Calculated properties

compound; space group; case; functional; remark; result; experiment
Cs2Li2GeCl6; C2/m; -; r²SCAN+rVV10; -; "hole mass (at 4° from c) 1.1 m_e; hole mass (along b) 1.6 m_e; hole mass (at 4° from the normal to the bc plane) 15 m_e"; -
HfZrO4; Pc; Al on Zr's site next to W on Hf's site, an ordered alloy; HSE06; -; "net spin moment (charge +2) 1 μB; net spin moment (charge +1) 0 μB; net spin moment (charge 0) 1 μB; net spin moment (charge -1) 2 μB; net spin moment (charge -2) 3 μB; net spin moment (charge -3) 2 μB"; -
CaAlSbTe; P63mc; -; r²SCAN+rVV10; -; calculated band gap 1.29 eV; -
Pd4PtAg4; I4/mmm; -; EAM (force field); -; "elastic constant C44 64.73 GPa; highest zone-centre vibration of the computed cell 177.9 cm⁻¹; energy of mixing from Pd5Ag4 and Pt5Ag4 in the I4/mmm structure 7.092 meV/atom; Poisson's ratio (Hill average) 0.370; longitudinal speed of sound in a polycrystal 4.055 km/s; transverse speed of sound in a polycrystal 1.843 km/s"; -
BaMn₂(PO₄)₂; R3̄; 600 K; r²SCAN+U; -; "lattice thermal conductivity 1.4 W/(m K); isotopically pure lattice thermal conductivity 1.4 W/(m K); lattice thermal conductivity in 100 nm grains 1.3 W/(m K); lattice thermal diffusivity 0.48 mm²/s; isochoric heat capacity 2.89 MJ/(m³ K); heat capacity weighted anharmonic linewidth percent of frequency 5.5"; -
Rb₄Ag₃Cl₁₀; I4/mmm; -; r²SCAN+rVV10; -; "unscreened plasma energy of free electrons 2.45 eV; least unscreened plasma energy over polarisations 0.28 eV; lowest plasmon 2.06 eV; width of clear window above plasmon 3.56 eV; plasmonic quality −ε1/ε2 at 633 nm 0.17; sunlight absorbed by an opaque piece 59 %"; -
C₁₀H₁₀Cl₂CdN₆O₂; P1̄; -; G0W0+BSE; -; "binding energy of the lowest direct exciton 2.372 eV; refractive index at 589 nm with excitons 1.754"; -
thorium monophosphide (100) (Fm3̄m)/AlInAs₂(001) (P4̄m2) [zincblende (100)] interface; -; -; r²SCAN+rVV10; -; "shortest distance across 3.05 Å; interface dipole -1.16 eV"; -
LiBiI₄; P2/m; -; r²SCAN+rVV10; -; elastic constant (C46) -1.1 GPa; -
La₂Pd₂Pt; Immm; -; r²SCAN; -; "elastic constant (C11) 121 GPa; elastic constant (C12) 75.1 GPa; elastic constant (C13) 79.7 GPa; elastic constant (C22) 116 GPa; elastic constant (C23) 59.2 GPa; elastic constant (C33) 150 GPa"; -
Na₂MgZnBi₂; Ibam; -; r²SCAN+rVV10; -; "mean Bader charge (Na) 0.82 e; mean Bader charge (Mg) 1.52 e; mean Bader charge (Zn) 0.16 e; mean Bader charge (Bi) -1.66 e"; -
IGZO(112̄0) (R3m) on a cesium chloride (110) (Pm3̄m) substrate; -; -; r²SCAN+rVV10 with HSE06 band edges; -; "valence offset (film less substrate) 0.74 eV; conduction offset (film less substrate) -2.86 eV"; -
Rb₄Sb₂S₅; Cm; -; r²SCAN+rVV10; -; "energy above hull 31 meV/atom; cohesive energy 3.24 eV/atom; density 3.33 g/cm³; formation energy with spin-orbit coupling -1.025 eV/atom"; -
RhB₂; Pmmn; -; r²SCAN; -; formation energy -0.11 eV/atom; -
ilmenite-type lithium metaniobate; R3̄; -; r²SCAN; -; "mean phonon frequency (Li) 260 cm-1; mean phonon frequency (Nb) 255 cm-1; mean phonon frequency (O) 443 cm-1"; -
YNi; Cmcm; -; r²SCAN; -; "colour CIELAB (L*) 81; colour CIELAB (a*) 0.00; colour CIELAB (b*) 2; colour CIELAB (C*) 2"; -
MnFeGe₂; P4/mmm; (100) in-plane biaxial strain of -2.25%, no out-of-plane cell relaxation; PBEsol+DMFT; -; "largest lasting moment of a d shell in the paramagnet 0.578 μB; largest instantaneous moment of a d shell 1.961 μB; mass enhancement of the quasiparticles 1.553"; -
Na₂LiUS₄; P2/m; -; r²SCAN; -; "nearest neighbours (U–S) 2.52 Å; nearest neighbours (Li–S) 2.61 Å; nearest neighbours (Na–S) 2.82 Å"; -
melt-quenched amorphous Si:H (23 at.% H, density 2.113 g/cm³); -; -; r²SCAN+rVV10; "a learned potential made the glass; this method failed its lab check; its conductivities tend to be low"; Allen-Feldman thermal conductivity (600 K) 0.628 W/(m K); -
Mg4Nb2O9; P-3c1; F on O's site, site 6f at 0.29 0 0.25; r²SCAN with HSE06 band edges; further charges may be stable; emission width at 300 K (hole capture at charge 0) 0.70 eV; -
SrB₅O₇F₃; Cmc2₁; 600 K; r²SCAN; -; isochoric heat capacity 3.04 MJ/(m³ K); -
Pt(111) on LiF(110) (rock salt structure); -; -; r²SCAN+rVV10 with HSE06 band edges; -; electron barrier 7.39 eV; -
Si; I-43m; -; HSE06; -; "electronic permittivity 10.2; refractive index 3.20; birefringence 0.000; reflectance below the gap 0.275; electronic polarisability 3.99 Å³ per formula unit"; "Si (Fd-3m): refractive index = 3.5 (mid-infrared); Si (diamond, Fd-3m): electronic permittivity = 11.6 (300 K)"
θ-aluminum(III) oxide; -; N-vacancy pair (NO–VAl); HSE06; "N_O–v_Al can rearrange into a lower defect; the host may rearrange around v_Al(+1)"; binding energy (positive if they attract) (N_O(+2) + v_Al(+1) → N_O–v_Al(+3)) 6.36 eV; -
Ba₅Bi₂O₂; P4/mmm; -; r²SCAN+rVV10; -; "electrons per atom (filled shells, O 2p) 5.3; band centre from the valence band top (filled shells, O 2p) -2.59 eV"; -
Cs₂SbCl₇; Fm3̄m; -; r²SCAN+rVV10; -; electron effective mass 0.33 m_e; -
HgZnGeS4; I-4; (103) surface; r²SCAN+rVV10; may be polar; surface energy 0.62 J/m2; -
Ti₄Au₂Zn₅; P2/m; -; r²SCAN; -; "plasma frequency 3.10 eV; rms Fermi velocity 3.18 ×10⁵ m/s; resistivity times mean free path 17.7 ×10⁻¹⁶ Ω m²; lowest plasma frequency 1.97 eV; highest plasma frequency 4.19 eV; resistivity times mean free path along best axis 10.6 ×10⁻¹⁶ Ω m²"; -
GdPd₂Si; Pnma; -; r²SCAN; -; "field gradient Vzz (Gd) 9.12 ×10²¹ V/m²; field gradient's asymmetry (Gd) 0.56; quadrupole coupling size (Gd) 280 MHz; highest NQR line (Gd) 147 MHz; field gradient Vzz (Pd) -6.70 ×10²¹ V/m²; field gradient's asymmetry (Pd) 0.76"; -
LiNiTc₂O₈; P3̄m1; -; r²SCAN; -; "Curie temperature 132 K; mean field temperature 222 K; Curie Weiss temperature 222 K; magnon bandwidth 167 meV"; -
Mg₆LaCu₂; P4/mmm; substitutional Mn impurity at the Cu site (MnCu), doped with 25% manganese; r²SCAN; doubtful: the k-mesh, or the interpolation on it, may be too coarse; "density of states within about 0.4 eV of the Fermi level 0.503 states/eV per atom; spin polarisation near the Fermi level -2.69 %"; -
Ca₆Sn₂NSe; Fm3̄m; -; r²SCAN+rVV10; -; "shear modulus 30.4 GPa; Young's modulus 75.4 GPa; Poisson ratio 0.24; density 3.52 g/cm³; hydrostatic bulk modulus 48.5 GPa; universal anisotropy index 0.08"; -